Simulation summary

We ran DFT (r2SCAN) on K<sub>3</sub>NpS<sub>6</sub>V<sub>2</sub> [C2/m, No. 12] and found that its d<sub>NN</sub>(V–S) is 2.54 angstrom, its d<sub>NN</sub>(Np–S) is 2.70 angstrom and its d<sub>NN</sub>(K–S) is 3.06 angstrom.
We ran r²SCAN+rVV10 on MnSb4S7 [C2/m] and found that its d<sub>NN</sub>(Mn–S) is 2.46 angstrom and its d<sub>NN</sub>(Sb–S) is 2.49 angstrom.
When GeLa<sub>3</sub>Pt<sub>3</sub> [C2/m, No. 12] is calculated with DFT (r2SCAN), the d<sub>NN</sub>(Pt–Ge) is 2.50 angstrom, the closest Pt–Pt contact distance is 2.92 angstrom, the d<sub>NN</sub>(La–Pt) is 3.02 angstrom and the d<sub>NN</sub>(La–Ge) is 3.13 angstrom.
We ran DFT (r2SCAN) on As2 Ce1 Co2 [I4/mmm, tetragonal] and found that its d<sub>NN</sub>(Co–As) is 2.33 angstrom and its d<sub>NN</sub>(Ce–As) is 3.18 angstrom.
When BrKN [C2/m, No. 12] is calculated with r²SCAN+rVV10, the closest N–N contact distance is 1.10 angstrom, the d<sub>NN</sub>(K–N) is 2.95 angstrom and the d<sub>NN</sub>(K–Br) is 3.23 angstrom.
We ran r²SCAN+rVV10 on Br<sub>5</sub>Ca<sub>3</sub>Cl [Cmmm, No. 65] and found that its d<sub>NN</sub>(Ca–Cl) is 2.75 angstrom and its d<sub>NN</sub>(Ca–Br) is 2.86 angstrom.
We ran r²SCAN+U+rVV10 on CuMnBr3 [P21/m] and found that its d<sub>NN</sub>(Cu–Br) is 2.44 angstrom and its d<sub>NN</sub>(Mn–Br) is 2.65 angstrom.
We ran r²SCAN+U+rVV10 on Cl<sub>2</sub>FTi [Immm, No. 71] and found that its d<sub>NN</sub>(Ti–F) is 1.95 angstrom and its d<sub>NN</sub>(Ti–Cl) is 2.44 angstrom.
We ran DFT (r2SCAN) on Y4IrAg [F-43m] and found that its d<sub>NN</sub>(Y–Ir) is 2.79 angstrom, its closest Ag–Ag contact distance is 3.08 angstrom and its d<sub>NN</sub>(Y–Ag) is 3.25 angstrom.
We ran DFT (r2SCAN) on BaCa2F6 [C2/m] and found that its d<sub>NN</sub>(Ca–F) is 2.20 angstrom and its d<sub>NN</sub>(Ba–F) is 2.62 angstrom.
We ran r²SCAN+rVV10 on BiFr<sub>2</sub>Na [P6<sub>3</sub>/mmc, No. 194] and found that its d<sub>NN</sub>(Na–Bi) is 3.39 angstrom and its d<sub>NN</sub>(Fr–Bi) is 4.00 angstrom.
When In<sub>4</sub>O<sub>7</sub>Rb<sub>2</sub> [P-31m, No. 162] is calculated with DFT (r2SCAN), the d<sub>NN</sub>(In–O) is 2.03 angstrom and the d<sub>NN</sub>(Rb–O) is 3.06 angstrom.
We ran r²SCAN+rVV10 on ErISe [Pmmn, No. 59] and found that its d<sub>NN</sub>(Er–Se) is 2.80 angstrom and its d<sub>NN</sub>(Er–I) is 3.00 angstrom.
We ran DFT (r2SCAN) on Cu2HgGeSeS3 [Cm] and found that its d<sub>NN</sub>(Ge–S) is 2.26 angstrom, its d<sub>NN</sub>(Cu–S) is 2.28 angstrom, its d<sub>NN</sub>(Ge–Se) is 2.38 angstrom and its d<sub>NN</sub>(Hg–S) is 2.57 angstrom.
We ran DFT (r2SCAN) on IrVZr [Imma, No. 74] and found that its closest V–V contact distance is 2.50 angstrom, its d<sub>NN</sub>(V–Ir) is 2.59 angstrom and its d<sub>NN</sub>(Zr–V) is 2.97 angstrom.
We ran DFT (r2SCAN) on Co<sub>6</sub>LaY<sub>2</sub> [P6/mmm, No. 191] and found that its closest Co–Co contact distance is 2.22 angstrom, its d<sub>NN</sub>(Y–Co) is 3.06 angstrom and its d<sub>NN</sub>(La–Co) is 3.08 angstrom.
When Mo<sub>6</sub>O<sub>11</sub> [P-1, No. 2] is calculated with r²SCAN+U, the d<sub>NN</sub>(Mo–O) is 1.97 angstrom.
When As<sub>3</sub>LaZn<sub>3</sub> [P6<sub>3</sub>/m, No. 176] is calculated with r²SCAN+rVV10, the d<sub>NN</sub>(Zn–As) is 2.43 angstrom and the d<sub>NN</sub>(La–As) is 3.11 angstrom.
When BaCa<sub>2</sub>Mg<sub>9</sub> [R-3m, No. 166] is calculated with DFT (r2SCAN), the closest Mg–Mg contact distance is 3.08 angstrom, the d<sub>NN</sub>(Ca–Mg) is 3.62 angstrom and the d<sub>NN</sub>(Ba–Mg) is 3.63 angstrom.
When HN<sub>3</sub>Pa<sub>2</sub> [C2/m, No. 12] is calculated with DFT (r2SCAN), the d<sub>NN</sub>(Pa–N) is 2.23 angstrom and the d<sub>NN</sub>(Pa–H) is 2.40 angstrom.
When C<sub>18</sub>H<sub>14</sub>Cl<sub>2</sub>N<sub>2</sub>Pt [C2/c, No. 15] is calculated with r²SCAN+rVV10, the d<sub>NN</sub>(H–C) is 1.08 angstrom, the d<sub>NN</sub>(N–C) is 1.33 angstrom, the closest C–C contact distance is 1.37 angstrom, the d<sub>NN</sub>(N–Pt) is 2.02 angstrom and the d<sub>NN</sub>(Pt–Cl) is 2.31 angstrom.
When AlLa<sub>2</sub>Pt<sub>4</sub>Zn<sub>3</sub> [P-4m2, No. 115] is calculated with DFT (r2SCAN), the d<sub>NN</sub>(Pt–Zn) is 2.53 angstrom, the d<sub>NN</sub>(Pt–Al) is 2.55 angstrom and the d<sub>NN</sub>(La–Zn) is 3.23 angstrom.
When CrN<sub>4</sub>Sr<sub>3</sub> [Pbca, No. 61] is calculated with DFT (r2SCAN), the d<sub>NN</sub>(Cr–N) is 1.72 angstrom and the d<sub>NN</sub>(Sr–N) is 2.50 angstrom.
We ran DFT (r2SCAN) on Ba8Ag2Ga [Cm] and found that its d<sub>NN</sub>(Ba–Ag) is 3.33 angstrom and its d<sub>NN</sub>(Ba–Ga) is 3.39 angstrom.
We ran DFT (r2SCAN) on FeGaZn<sub>2</sub> [I4/mmm, No. 139] and found that its d<sub>NN</sub>(Fe–Ga) is 2.55 angstrom and its closest Zn–Zn contact distance is 2.55 angstrom.
When Co<sub>4</sub>Si<sub>3</sub>Zn [R3, No. 146] is calculated with DFT (r2SCAN), the d<sub>NN</sub>(Co–Si) is 2.26 angstrom and the d<sub>NN</sub>(Co–Zn) is 2.38 angstrom.
We ran r²SCAN+rVV10 on CsYbGeTe3 [Cmcm] and found that its d<sub>NN</sub>(Ge–Te) is 2.68 angstrom, its d<sub>NN</sub>(Yb–Te) is 3.05 angstrom and its d<sub>NN</sub>(Cs–Te) is 3.84 angstrom.
We ran DFT (r2SCAN) on ScMgAu2Ga2 [P-3m1] and found that its d<sub>NN</sub>(Au–Ga) is 2.56 angstrom, its d<sub>NN</sub>(Sc–Ga) is 2.98 angstrom and its d<sub>NN</sub>(Mg–Au) is 3.03 angstrom.
When Hf2ZrIn3 [Cmmm] is calculated with DFT (r2SCAN), the closest Hf–Hf contact distance is 3.09 angstrom, the closest In–In contact distance is 3.11 angstrom and the d<sub>NN</sub>(Zr–In) is 3.13 angstrom.
We ran r²SCAN+rVV10 on I<sub>6</sub>SnTh [P-31c, No. 163] and found that its d<sub>NN</sub>(Th–I) is 3.07 angstrom and its d<sub>NN</sub>(Sn–I) is 3.16 angstrom.
When Y3AgSnSe7 [P63] is calculated with DFT (r2SCAN), the d<sub>NN</sub>(Sn–Se) is 2.53 angstrom, the d<sub>NN</sub>(Ag–Se) is 2.58 angstrom and the d<sub>NN</sub>(Y–Se) is 2.85 angstrom.
We ran DFT (r2SCAN) on Pt12CuSn3 [P4/mmm] and found that its d<sub>NN</sub>(Pt–Cu) is 2.73 angstrom, its closest Pt–Pt contact distance is 2.73 angstrom and its d<sub>NN</sub>(Pt–Sn) is 2.80 angstrom.